Calculated properties

c-In₂O₃, Si-F pair (Si(In)–Fᵢ) by HSE06 (remark: the host may rearrange around Si_In–F_i(+1); Si_In–F_i can rearrange into a lower defect; F_i(+1) can rearrange into a lower defect; F_i can rearrange into a lower defect) => association energy for Fermi level at the host's own trapped hole's level (> 0 is attractive) 0.92 eV
ZnGaInO₄ in #10, Si-F pair (Si(Ga)–Fᵢ), long-range-ordered alloy by r2SCAN (remark: Si_Ga–F_i can rearrange into a lower defect; F_i can rearrange into a lower defect) => association energy for Si(Ga)⁺¹ + Fᵢ⁰ → (Si(Ga)-Fᵢ)⁺¹ (> 0 is attractive) -0.04 eV
w-AlN, C-O pair (C(N)–O(N)) by HSE06 => association energy for C(N)⁺¹ + O(N)⁺¹ → (C(N)-O(N))⁺² (> 0 is attractive) -0.40 eV, association energy for C(N)⁰ + O(N)⁺¹ → (C(N)-O(N))⁺¹ (> 0 is attractive) 0.09 eV, association energy for C(N)⁻¹ + O(N)⁺¹ → (C(N)-O(N))⁰ (> 0 is attractive) 0.64 eV, association energy for C(N)⁻¹ + O(N)⁻¹ → (C(N)-O(N))⁻² (> 0 is attractive) -0.21 eV
2H-WS₂ in #194, O-Re pair (O(S)–Re(W)) by r2SCAN (remark: the donor level of Re_W is probably too deep) => association energy for O(S)⁰ + Re(W)⁺¹ → (O(S)-Re(W))⁺¹ (> 0 is attractive) -0.23 eV, association energy for O(S)⁰ + Re(W)⁰ → (O(S)-Re(W))⁰ (> 0 is attractive) -0.18 eV
4H-SiC in P63mc, interstitial C next to interstitial C by HSE06 => association energy for Cᵢ⁺¹ + Cᵢ⁺¹ → (Cᵢ-Cᵢ)⁺² (> 0 is attractive) 3.32 eV, association energy for Cᵢ⁰ + Cᵢ⁺¹ → (Cᵢ-Cᵢ)⁺¹ (> 0 is attractive) 4.56 eV, association energy for Cᵢ⁰ + Cᵢ⁰ → (Cᵢ-Cᵢ)⁰ (> 0 is attractive) 5.38 eV
monoclinic HfO2 in P21/c, S on O's site next to W on Hf's site by PBE0 (remark: a level of S_O–W_Hf may be missing) => association energy for S(O)⁺² + W(Hf)⁺² → (S(O)-W(Hf))⁺⁴ (> 0 is attractive) -0.68 eV, association energy for S(O)⁰ + W(Hf)⁺² → (S(O)-W(Hf))⁺² (> 0 is attractive) 0.39 eV, association energy for S(O)⁰ + W(Hf)⁺¹ → (S(O)-W(Hf))⁺¹ (> 0 is attractive) 0.42 eV, association energy for S(O)⁰ + W(Hf)⁰ → (S(O)-W(Hf))⁰ (> 0 is attractive) 0.65 eV, association energy for S(O)⁰ + W(Hf)⁻¹ → (S(O)-W(Hf))⁻¹ (> 0 is attractive) 1.07 eV
ZnTe in #216, P-P pair (P(Te)–P(Te)) by HSE06 => association energy for Fermi level at the valence band maximum (> 0 is attractive) 0.29 eV, association energy for Fermi level in the middle of the gap (> 0 is attractive) -0.36 eV, association energy for Fermi level at the conduction band minimum (> 0 is attractive) -0.36 eV, association energy for neutral pair from neutral constituents (> 0 is attractive) 0.11 eV
theta-Al2O3 in C2/m, Si on Al's site next to Si on Al's site by PBE0 => association energy for Si(Al)⁺¹ + Si(Al)⁺¹ → (Si(Al)-Si(Al))⁺² (> 0 is attractive) -0.41 eV, association energy for Si(Al)⁻¹ + Si(Al)⁺¹ → (Si(Al)-Si(Al))⁰ (> 0 is attractive) 1.41 eV, association energy for Si(Al)⁻¹ + Si(Al)⁻¹ → (Si(Al)-Si(Al))⁻² (> 0 is attractive) 1.27 eV
β-Ga₂O₃, S-Ga pair (S(O)–Gaᵢ) by PBE0 (remark: S_O–Ga_i(+3) may not be converged) => association energy for S(O)⁰ + Gaᵢ⁺³ → (S(O)-Gaᵢ)⁺³ (> 0 is attractive) 0.35 eV
2H-WSe₂, Re-vacancy pair (Re(W)–V(W)) by HSE06 (remark: the donor level of Re_W is probably too deep) => association energy for Re(W)⁺¹ + V(W)⁻¹ → (Re(W)-V(W))⁰ (> 0 is attractive) 0.60 eV, association energy for Re(W)⁺¹ + V(W)⁻² → (Re(W)-V(W))⁻¹ (> 0 is attractive) 1.03 eV, association energy for Re(W)⁰ + V(W)⁻² → (Re(W)-V(W))⁻² (> 0 is attractive) 1.13 eV
monoclinic ZrO₂ in #14, vacancy-H pair (V(O)–Hᵢ) by HSE06 (remark: the atom fills the vacancy) => association energy for Fermi level in the middle of the gap (> 0 is attractive) 0.19 eV, association energy for neutral pair from neutral constituents (> 0 is attractive) 2.81 eV
alpha-GaN, O-Si pair (O(N)–Si(Ga)) by HSE06 => association energy for O(N)⁺¹ + Si(Ga)⁺¹ → (O(N)-Si(Ga))⁺² (> 0 is attractive) -0.76 eV, association energy for O(N)⁺¹ + Si(Ga)⁺¹ + 2 e⁻ → (O(N)-Si(Ga))⁰ (> 0 is attractive) -0.68 eV
alpha-quartz SiO₂, C-S pair (C(O)–S(O)) by r2SCAN => association energy for C(O)⁺¹ + S(O)⁰ → (C(O)-S(O))⁺¹ (> 0 is attractive) 2.64 eV, association energy for C(O)⁰ + S(O)⁰ → (C(O)-S(O))⁰ (> 0 is attractive) 0.49 eV
sphalerite-type CdTe, Ag-Na pair (Ag(Cd)–Na(Cd)) by HSE06 => association energy for Fermi level at the valence band maximum (> 0 is attractive) 0.77 eV, association energy for Fermi level in the middle of the gap (> 0 is attractive) -0.32 eV, association energy for Fermi level at the conduction band minimum (> 0 is attractive) -0.32 eV, association energy for neutral pair from neutral constituents (> 0 is attractive) 0.77 eV
B4 ZnO, vacancy-vacancy pair (V(Zn)–V(Zn)) by HSE06 (remark: the host may rearrange around v_Zn–v_Zn(-1)) => association energy for Fermi level in the middle of the gap (> 0 is attractive) 0.55 eV
zinc-blende SiGe, Sn-vacancy pair (Sn(Ge)–V(Ge)), long-range-ordered alloy by r2SCAN (remark: Sn_Ge–v_Ge(0) can rearrange into a lower defect; Sn_Ge(0) can rearrange into a lower defect; v_Ge(0) can rearrange into a lower defect) => association energy for Sn(Ge)⁰ + V(Ge)⁰ → (Sn(Ge)-V(Ge))⁰ (> 0 is attractive) 0.40 eV
diamond-cubic Ge in #227, vacancy-H pair (V(Ge)–Hᵢ) by HSE06 => association energy for V(Ge)⁻¹ + Hᵢ⁺¹ → (V(Ge)-Hᵢ)⁰ (> 0 is attractive) 1.76 eV, association energy for V(Ge)⁻² + Hᵢ⁺¹ → (V(Ge)-Hᵢ)⁻¹ (> 0 is attractive) 1.93 eV, association energy for V(Ge)⁻¹ + Hᵢ⁻¹ → (V(Ge)-Hᵢ)⁻² (> 0 is attractive) 2.10 eV, association energy for V(Ge)⁻² + Hᵢ⁻¹ → (V(Ge)-Hᵢ)⁻³ (> 0 is attractive) 1.84 eV
HfSiO₄ in #141, P-H pair (P(Si)–Hᵢ) by HSE06 => association energy for P(Si)⁺¹ + Hᵢ⁺¹ → (P(Si)-Hᵢ)⁺² (> 0 is attractive) -0.37 eV, association energy for P(Si)⁺¹ + Hᵢ⁻¹ → (P(Si)-Hᵢ)⁰ (> 0 is attractive) 0.65 eV, association energy for P(Si)⁻¹ + Hᵢ⁻¹ → (P(Si)-Hᵢ)⁻² (> 0 is attractive) 0.10 eV
cubic ZnSe, Cl-Cl pair (Cl(Se)–Cl(Se)) by HSE06 (remark: the host may rearrange around Cl_Se–Cl_Se(0)) => association energy for Cl(Se)⁺¹ + Cl(Se)⁺¹ + 2 e⁻ → (Cl(Se)-Cl(Se))⁰ (> 0 is attractive) 0.38 eV
ZB GaAs, Ga-O pair (Ga(As)–O(As)) by r2SCAN => association energy for Ga(As)⁰ + O(As)⁺¹ → (Ga(As)-O(As))⁺¹ (> 0 is attractive) 0.42 eV, association energy for Ga(As)⁻¹ + O(As)⁺¹ → (Ga(As)-O(As))⁰ (> 0 is attractive) 0.59 eV, association energy for Ga(As)⁻² + O(As)⁺¹ → (Ga(As)-O(As))⁻¹ (> 0 is attractive) 0.82 eV
cubic Y₂O₃, Ge-vacancy pair (Ge(Y)–V(Y)) by HSE06 (remark: the host may rearrange around Ge_Y–v_Y(0)) => association energy for neutral pair from neutral constituents (> 0 is attractive) 3.55 eV
hexagonal BN, Mg-Mg pair (Mg(B)–Mg(B)) by r2SCAN (remark: the host may rearrange around Mg_B–Mg_B(+1); Mg_B–Mg_B can rearrange into a lower defect) => association energy for Mg(B)⁰ + Mg(B)⁺¹ → (Mg(B)-Mg(B))⁺¹ (> 0 is attractive) 2.43 eV
rutile TiO2 in P42/mnm, Al on Ti's site next to Ga on Ti's site by HSE06 (remark: sensitive to the host's soft mode; the host may rearrange around Al_Ti–Ga_Ti(+1)) => association energy for Al(Ti)⁺¹ + Ga(Ti)⁰ → (Al(Ti)-Ga(Ti))⁺¹ (> 0 is attractive) 0.62 eV
sinoite (Si₂N₂O), C-vacancy pair (C(N)–V(N)) by r2SCAN (remark: C_N–v_N(+1) can rearrange into a lower defect; C_N–v_N can rearrange into a lower defect; v_N can rearrange into a lower defect) => association energy for C(N)⁰ + V(N)⁺¹ → (C(N)-V(N))⁺¹ (> 0 is attractive) 0.23 eV
ZrHfO₄ in #7, Sc-Sc pair (Sc(Hf)–Sc(Hf)), long-range-ordered alloy by HSE06 => association energy for Sc(Hf)⁰ + Sc(Hf)⁰ → (Sc(Hf)-Sc(Hf))⁰ (> 0 is attractive) 1.09 eV, association energy for Sc(Hf)⁻¹ + Sc(Hf)⁻¹ → (Sc(Hf)-Sc(Hf))⁻² (> 0 is attractive) -0.15 eV
β-Si3N4 in P63/m, Ge on Si's site next to Si on N's site by HSE06 (remark: some electrons of Ge_Si–Si_N(-3) may be the host's own; Ge_Si–Si_N can rearrange into a lower defect) => association energy for Fermi level at the conduction band minimum (> 0 is attractive) 1.03 eV
rhombohedral AlLaO₃, Si-Si pair (Si(Al)–Si(Al)) by HSE06 => association energy for Si(Al)⁺¹ + Si(Al)⁺¹ → (Si(Al)-Si(Al))⁺² (> 0 is attractive) -0.23 eV
rutile GeO2 in P42/mnm, Al on Ge's site next to Si on Ge's site by PBE0 => association energy for Al(Ge)⁰ + Si(Ge)⁰ → (Al(Ge)-Si(Ge))⁰ (> 0 is attractive) 0.17 eV, association energy for Al(Ge)⁻¹ + Si(Ge)⁰ → (Al(Ge)-Si(Ge))⁻¹ (> 0 is attractive) 0.00 eV
diamond cubic Si, Ga-Fe pair (Ga(Si)–Feᵢ) by r2SCAN => association energy for Ga(Si)⁻¹ + Feᵢ⁺¹ → (Ga(Si)-Feᵢ)⁰ (> 0 is attractive) 0.57 eV
α-CaF₂, La-La pair (La(Ca)–La(Ca)) by HSE06 (remark: the host may rearrange around La_Ca–La_Ca(-1); the host may rearrange around La_Ca(-1)) => association energy for La(Ca)⁻¹ + La(Ca)⁰ → (La(Ca)-La(Ca))⁻¹ (> 0 is attractive) 1.24 eV
GaSb-I, Be-vacancy pair (Be(Ga)–V(Sb)) by r2SCAN (remark: v_Sb can rearrange into a lower defect) => association energy for Be(Ga)⁻¹ + V(Sb)⁺¹ → (Be(Ga)-V(Sb))⁰ (> 0 is attractive) 0.41 eV
zinc-blende InP in #216, Cd-vacancy pair (Cd(In)–V(P)) by HSE06 => association energy for Cd(In)⁻¹ + V(P)⁺³ → (Cd(In)-V(P))⁺² (> 0 is attractive) 1.26 eV, association energy for Cd(In)⁻¹ + V(P)⁺¹ → (Cd(In)-V(P))⁰ (> 0 is attractive) 0.79 eV